First-principles data

LiCuCl2 in C2/m; r2SCAN+rVV10; magnetic moment: 0.00 μB/formula unit
Ca2Ga(CN2)2N in Pm; r2SCAN; total spin moment per formula unit: 0.00 μB
PtPb2 in I4/mcm; r2SCAN+rVV10; magnetic moment per formula unit: 0.00 μB
double perovskite Sr2CdTeO6; HSEsol; net moment: 0.00 μB/formula unit
K2TiRuF6 in Fm-3m; OFR2 (remark: doubtful; another spin order may be lower); total magnetic moment: 2.0 μB per formula unit
Bi2NiO6 in P4_2/mnm; HSE06; magnetic moment: 0.00 μB per formula unit
Nb2Fe3Co in R-3m; AM05; net moment per formula unit: 2.44 μB
NdPbSb2 in Pmmn; r2SCAN+rVV10 (remark: 4f moments left out); total magnetic moment: 0.00 μB per formula unit
MnVO2S2 in Pm; r2SCAN (remark: another spin order may be lower); total magnetic moment: 4.11 μB/formula unit
tetragonal Sr2CoWO6; HSE06 (remark: not the ground state); magnetic moment: 3.0 μB/formula unit
Zr2NbC3 in P-3m1; r2SCAN; net moment: 0.00 μB/formula unit
ZrNiAg2 in P2_1/m; r2SCAN; net moment per formula unit: 0.00 μB
Cu2ZnSiO4 in I-42d; HSE06; total magnetic moment: 0.00 μB/formula unit
V3Al in Pm-3n; LDA; magnetic moment per formula unit: 0.00 μB
TiAu2 in I4/mmm; r2SCAN; net magnetic moment per formula unit: 0.49 μB
Re4Fe2PtPd3 in P4mm; HSE06 (remark: another spin order may be lower); net moment: 5.16 μB per formula unit